Simulation summary

Ba4RhO6 [I4/mmm, #139] / r²SCAN / unscreened Drude plasma frequency ħω_p: 1.98 eV / lowest principal unscreened plasma frequency: 0.04 eV / lowest plasmon energy: 1.01 eV / interband transition threshold: 1.45 eV / transparency bandwidth above the plasmon resonance: 0.44 eV / total solar absorptance of an opaque surface: 80 %
V3Cr4Mn [P4/mmm, #123] / r²SCAN / unscreened Drude plasma frequency ħω_p: 4.22 eV / lowest principal unscreened plasma frequency: 2.92 eV / lowest plasmon energy: 11.73 eV / total solar absorptance of an opaque surface: 45 % / T_vis of a 10 nm film: 15 % / width of the hyperbolic region: 0.00 eV
Zr4Pt [I4/mmm] / r²SCAN / unscreened Drude plasma frequency ħω_p: 4.21 eV / lowest principal unscreened plasma frequency: 3.02 eV / lowest plasmon energy: 15.89 eV / localised surface plasmon Q factor (−ε_1/ε_2) for 633 nm light: 0.32 / total solar absorptance of an opaque surface: 35 % / T_vis of a 10 nm film: 23 %
Ba3SrAl8 [R3m] / r²SCAN / unscreened Drude plasma frequency ħω_p: 4.63 eV / lowest principal unscreened plasma frequency: 4.56 eV / lowest plasmon energy: 11.40 eV / localised surface plasmon Q factor (−ε_1/ε_2) for 633 nm light: 0.49 / total solar absorptance of an opaque surface: 36 % / T_vis of a 10 nm film: 25 %
YCu2Al2 [I4/mmm, #139] / r²SCAN / unscreened Drude plasma frequency ħω_p: 6.23 eV / lowest principal unscreened plasma frequency: 5.62 eV / lowest plasmon energy: 14.05 eV / localised surface plasmon Q factor (−ε_1/ε_2) for 633 nm light: 0.41 / total solar absorptance of an opaque surface: 35 % / T_vis of a 10 nm film: 35 %
CeCuGa3 [I4mm, #107] / r²SCAN / unscreened Drude plasma frequency ħω_p: 3.78 eV / lowest principal unscreened plasma frequency: 3.20 eV / lowest plasmon energy: 13.75 eV / localised surface plasmon Q factor (−ε_1/ε_2) for 633 nm light: 0.07 / total solar absorptance of an opaque surface: 40 % / T_vis of a 10 nm film: 20 %
SrAlF6 [R-3m, #166] / r²SCAN / unscreened Drude plasma frequency ħω_p: 1.12 eV / lowest principal unscreened plasma frequency: 0.50 eV / lowest plasmon energy: 1.83 eV / transparency bandwidth above the plasmon resonance: 9.41 eV / total solar absorptance of an opaque surface: 80 % / T_vis of a 10 nm film: 98 %
Y4Mg3Fe [P4/mmm, #123] / r²SCAN / unscreened Drude plasma frequency ħω_p: 2.98 eV / lowest principal unscreened plasma frequency: 2.74 eV / lowest plasmon energy: 11.89 eV / localised surface plasmon Q factor (−ε_1/ε_2) for 633 nm light: 0.11 / total solar absorptance of an opaque surface: 44 % / T_vis of a 10 nm film: 31 %
BaCaN [R3m, #160] / r²SCAN+rVV10 / unscreened Drude plasma frequency ħω_p: 2.51 eV / lowest principal unscreened plasma frequency: 1.04 eV / lowest plasmon energy: 7.05 eV / interband transition threshold: 0.78 eV / total solar absorptance of an opaque surface: 73 % / T_vis of a 10 nm film: 61 %
MoIr2Zn2 [Cmmm, #65] / r²SCAN / unscreened Drude plasma frequency ħω_p: 6.07 eV / lowest principal unscreened plasma frequency: 5.25 eV / lowest plasmon energy: 13.66 eV / localised surface plasmon Q factor (−ε_1/ε_2) for 633 nm light: 0.14 / total solar absorptance of an opaque surface: 36 % / T_vis of a 10 nm film: 16 %
ThTe [Pm-3m, #221] / r²SCAN+rVV10 / unscreened Drude plasma frequency ħω_p: 4.38 eV / lowest plasmon energy: 15.74 eV / total solar absorptance of an opaque surface: 50 % / T_vis of a 10 nm film: 45 % / ⟨ε_2^inter⟩ (800–2500 nm): 23
La2PtZn5 [Cmcm, #63] / r²SCAN / unscreened Drude plasma frequency ħω_p: 3.10 eV / lowest principal unscreened plasma frequency: 2.40 eV / lowest plasmon energy: 12.70 eV / localised surface plasmon Q factor (−ε_1/ε_2) for 633 nm light: 0.63 / total solar absorptance of an opaque surface: 33 % / T_vis of a 10 nm film: 30 %